First-principles data

TiTcRuSb [F-43m, #216], element: Sb | a learned potential, harmonic, on a structure that the potential relaxed and DFT didn't | MLIP ratio of the top to the bottom of the first phonon gap (1 if gapless): 1 | EZP (ML potential): 37.4 meV/atom | S_vib (298 K, MLIP): 111.2 J/(mol K) | MLIP-predicted mean antimony phonon frequency: 175 cm⁻¹ | one-dimensional root-mean-square displacement of antimony at 298 K (MLIP): 0.054 Å
Li2BiInS4 [C2/c] | r2SCAN, harmonic | upper edge divided by lower edge of the lowest-frequency gap in the r2SCAN phonon spectrum (set to 1 without a gap): 1 | zero-point energy (ZPE) calculated with r2SCAN: 31.6 meV/atom | S_vib(298 K, r2SCAN): 272.0 J/(mol K)
half-Heusler MgPtSb [F-43m] | PET-OMAD-S (machine-learned potential) | lowest zone-centre optic mode frequency (negative when imaginary): 137.2 cm⁻¹ | coefficient of linear expansion at 300 K averaged over the three principal axes: 13.18 10⁻⁶/K | heat-capacity-weighted average of the mode Grüneisen parameters at 300 K: 1.970 | CP(T = 300 K): 72.72 J/(mol K) | entropy (298.15 K): 110.16 J/(mol K)
hafnium indium carbide MAX phase | PBEsol with the coupling to phonons | Sommerfeld coefficient: 2.66 mJ/(mol K²); vs measured: Sommerfeld coefficient 3.4 mJ/(mol K²) (211 MAX phase, low-temperature heat capacity)
Pd3W4Se4S10 [C2, #5] | r2SCAN+rVV10, harmonic, at constant volume | constant-volume heat capacity at 298 K (r2SCAN, harmonic approximation): 460 J/(mol K)
Sr2ZnN2 [I4/mmm] | GGA-PBEsol | coefficient of linear expansion at 300 K averaged over the three principal axes: 11.19 10⁻⁶/K | heat-capacity-weighted average of the mode Grüneisen parameters at 300 K: 1.242 | CP(T = 300 K): 109.45 J/(mol K) | entropy (298.15 K): 141.70 J/(mol K)
Ni2H3 [P-3m1, #164] | PBEsol, quasi-harmonic to first order, at constant pressure, with the electrons' part, if any | PBEsol specific heat at constant pressure at 300 K: 75.0 J/(mol K)
rock-salt LiCl [Fm-3m], at 5 GPa | GGA-PBE | coefficient of linear expansion at 300 K averaged over the three principal axes: 25.99 10⁻⁶/K | heat-capacity-weighted average of the mode Grüneisen parameters at 300 K: 1.651 | CP(T = 300 K): 46.52 J/(mol K) | entropy (298.15 K): 51.54 J/(mol K); vs measured: LiCl (Fm-3m) at ambient pressure: linear thermal expansion coefficient 44 10⁻⁶/K, Grüneisen parameter 1.54 (expansion), heat capacity 48.03 J/(mol K) (298.15 K); LiCl (NaCl type, Fm-3m) at ambient pressure: standard entropy 59.29 J/(mol K) (298 K)
Ca4Se3S [Pm-3m] | PET-OMAD-S (machine-learned potential) | coefficient of linear expansion at 300 K averaged over the three principal axes: 16.27 10⁻⁶/K | heat-capacity-weighted average of the mode Grüneisen parameters at 300 K: 1.583 | CP(T = 300 K): 193.68 J/(mol K) | entropy (298.15 K): 269.52 J/(mol K)
CsCl-type LiPb | GGA-PBEsol | coefficient of linear expansion at 300 K averaged over the three principal axes: 26.69 10⁻⁶/K | heat-capacity-weighted average of the mode Grüneisen parameters at 300 K: 1.594 | CP(T = 300 K): 49.14 J/(mol K) | entropy (298.15 K): 82.74 J/(mol K)
wurtzite aluminum nitride (AlN) [P63mc, #186] | GGA-PBEsol | lowest zone-centre optic mode frequency (negative when imaginary): 235.5 cm⁻¹ | coefficient of linear expansion at 300 K averaged over the three principal axes: 2.965 10⁻⁶/K | CTE perpendicular to c at 300 K: 3.173 10⁻⁶/K | αc at 300 K: 2.547 10⁻⁶/K | heat-capacity-weighted average of the mode Grüneisen parameters at 300 K: 0.740 | CP(T = 300 K): 30.60 J/(mol K); vs measured: linear thermal expansion coefficient 4.6 10⁻⁶/K (98% AlN ceramic), linear thermal expansion coefficient 5.27 10⁻⁶/K (hexagonal, in the basal plane, 293 to 1073 K), linear thermal expansion coefficient 4.2 10⁻⁶/K (hexagonal, along c), heat capacity 30.2 J/(mol K) (ceramic, 300 K)
strontium hydride chloride (SrHCl) [P4/nmm, #129] | PET-OMAD-S (machine-learned potential) | coefficient of linear expansion at 300 K averaged over the three principal axes: 21.55 10⁻⁶/K | heat-capacity-weighted average of the mode Grüneisen parameters at 300 K: 1.666 | CP(T = 300 K): 56.79 J/(mol K) | entropy (298.15 K): 78.15 J/(mol K)
2H delafossite cuprous aluminate (CuAlO2) | GGA-PBEsol | entropy (298.15 K): 66.24 J/(mol K); vs measured: CuAlO2 (R-3m): standard entropy 16 cal/(mol K) (298 K)
FrCsTe [P-62m, #189] | r2SCAN+rVV10, harmonic | upper edge divided by lower edge of the lowest-frequency gap in the r2SCAN phonon spectrum (set to 1 without a gap): 1 | zero-point energy (ZPE) calculated with r2SCAN: 9.6 meV/atom | S_vib(298 K, r2SCAN): 188.1 J/(mol K)
NaLa2FeO6 [R-3, #148] | PBEsol, harmonic | phonon entropy at 298 K calculated with the PBEsol functional: 230 J/(mol K) | min ωph(q) over cell-doubling q (PBEsol, < 0 if imaginary): 56 cm⁻¹ | PBEsol wavenumber of the highest mode at q = 0 with no LO-TO correction: 681 cm⁻¹ | average phonon wavenumber in GGA-PBEsol: 315 cm⁻¹ | harmonic ZPVE at the GGA-PBEsol level: 58.6 meV/atom | ω_upper/ω_lower for the first phonon band gap (PBEsol, 1 if none): 1.16
LuAl2Si2 [P-3m1] | r2SCAN, harmonic | upper edge divided by lower edge of the lowest-frequency gap in the r2SCAN phonon spectrum (set to 1 without a gap): 1.3 | zero-point energy (ZPE) calculated with r2SCAN: 44.5 meV/atom | S_vib(298 K, r2SCAN): 133.5 J/(mol K) | constant-volume heat capacity at 298 K (r2SCAN, harmonic approximation): 109.5 J/(mol K)
Lu3PS3 [Pm-3m, #221] | PBEsol, quasi-harmonic to first order, at constant pressure, with the electrons' part, if any | PBEsol specific heat at constant pressure at 300 K: 163.8 J/(mol K)
SrB2C6 [P6/mmm, #191] | PBEsol, quasi-harmonic to first order, at constant pressure, with the electrons' part, if any | PBEsol specific heat at constant pressure at 300 K: 102.6 J/(mol K)
half-Heusler LuNiSb | GGA-PBEsol | coefficient of linear expansion at 300 K averaged over the three principal axes: 10.25 10⁻⁶/K | heat-capacity-weighted average of the mode Grüneisen parameters at 300 K: 1.650 | CP(T = 300 K): 72.69 J/(mol K) | entropy (298.15 K): 106.83 J/(mol K)
CsCaAlF6 [F-43m, #216] | PET-MAD, harmonic (on a structure that the potential relaxed and DFT didn't) | MLIP ratio of the top to the bottom of the first phonon gap (1 if gapless): 1.1 | EZP (ML potential): 51.2 meV/atom | S_vib (298 K, MLIP): 215.1 J/(mol K) | harmonic vibrational heat capacity at T = 298 K using a machine-learning force field (MLFF): 189.9 J/(mol K)
LuThPd2 [Amm2, #38] | PET-MAD, by thermodynamic integration | m.p. (universal ML force field): 1239 K | melting enthalpy ΔHm from a foundation-model potential: 56.8 kJ/mol | ΔV/V on melting (uMLIP): 1.4 %
BaAlSiH [P3m1, #156] | GGA-PBEsol | coefficient of linear expansion at 300 K averaged over the three principal axes: 11.45 10⁻⁶/K | heat-capacity-weighted average of the mode Grüneisen parameters at 300 K: 1.145 | CP(T = 300 K): 74.36 J/(mol K) | entropy (298.15 K): 94.84 J/(mol K)
BaTmCuFeO5 [P4mm, #99] | PBEsol, harmonic | phonon entropy at 298 K calculated with the PBEsol functional: 218.7 J/(mol K) | min ωph(q) over cell-doubling q (PBEsol, < 0 if imaginary): 51 cm⁻¹ | PBEsol wavenumber of the highest mode at q = 0 with no LO-TO correction: 610 cm⁻¹ | average phonon wavenumber in GGA-PBEsol: 281 cm⁻¹ | harmonic ZPVE at the GGA-PBEsol level: 52.3 meV/atom | ω_upper/ω_lower for the first phonon band gap (PBEsol, 1 if none): 1
GdNi4B4 [P42/n] | a learned potential, quasi-harmonic to first order, at constant pressure, on a structure that the potential relaxed and DFT didn't | constant-pressure heat capacity at 300 K from a machine-learning potential: 178.2 J/(mol K)
PdPtGe2Se2 [P21, #4] | a learned potential, harmonic, on a structure that the potential relaxed and DFT didn't | MLIP ratio of the top to the bottom of the first phonon gap (1 if gapless): 1 | EZP (ML potential): 34.0 meV/atom | S_vib (298 K, MLIP): 184.2 J/(mol K)
LiBiSe2 [R-3m] | PBEsol, harmonic | PBEsol ω_upper/ω_lower of the first phonon gap (1 if gapless): 1.00 | harmonic ZPVE at the GGA-PBEsol level: 23.0 meV/atom | phonon entropy at 298 K calculated with the PBEsol functional: 165.6 J/(mol K) | harmonic lattice specific heat at 298 K computed with the PBEsol functional: 96.4 J/(mol K)
Al2BP3 [Imm2, #44] | PET-OMAD-S (machine-learned potential) | coefficient of linear expansion at 300 K averaged over the three principal axes: 3.406 10⁻⁶/K | heat-capacity-weighted average of the mode Grüneisen parameters at 300 K: 0.545 | CP(T = 300 K): 115.92 J/(mol K) | entropy (298.15 K): 109.20 J/(mol K)
Mg2PdPt [I4/mmm, #139] | PBEsol, harmonic, at constant volume | harmonic lattice specific heat at 298 K computed with the PBEsol functional: 92.0 J/(mol K)
SrHgO2 [R-3m, #166] | PET-OMAD-S (machine-learned potential) | entropy (298.15 K): 125.20 J/(mol K)
ordered Ga0.5Al0.5N [P4/mmm, #123] | GGA-PBEsol | lowest zone-centre optic mode frequency (negative when imaginary): 223.4 cm⁻¹ | coefficient of linear expansion at 300 K averaged over the three principal axes: 9.000 10⁻⁶/K | CTE perpendicular to c at 300 K: 8.935 10⁻⁶/K | αc at 300 K: 9.130 10⁻⁶/K | heat-capacity-weighted average of the mode Grüneisen parameters at 300 K: 1.958 | CP(T = 300 K): 37.24 J/(mol K)
HfSb2 [I4/mcm], element: Sb | PBEsol, harmonic | ω_upper/ω_lower for the first phonon band gap (PBEsol, 1 if none): 1 | harmonic ZPVE at the GGA-PBEsol level: 23.0 meV/atom | phonon entropy at 298 K calculated with the PBEsol functional: 119.4 J/(mol K) | normalized first moment of the Sb partial phonon DOS (PBEsol): 123 cm⁻¹ | PBEsol average force constant of antimony: 121 N/m | DFT-PBEsol per-axis ⟨u²⟩^(1/2) of Sb at T = 0 K: 0.0361 Å
NiMnF6 [R-3, #148] | harmonic phonons (r2SCAN+U, with PBE+U's Born charges) | phonon entropy at 298 K calculated with r²SCAN+U: 163.2 J/(mol K) | min ωph(q) over cell-doubling q (r2SCAN+U, < 0 if imaginary): 90 cm⁻¹ | ratio of upper to lower edge of the lowest phonon band gap (r2SCAN+U, 1 if no gap): 1.27 | ω_max(Γ) (r2SCAN+U, no LO-TO splitting): 616 cm⁻¹ | frequency of the most unstable phonon mode from r²SCAN+U (negative, or 0 if all modes are stable): 0 cm⁻¹ | minimum Γ-point optical phonon frequency using r2SCAN with a Hubbard U correction (imaginary modes negative): 144 cm⁻¹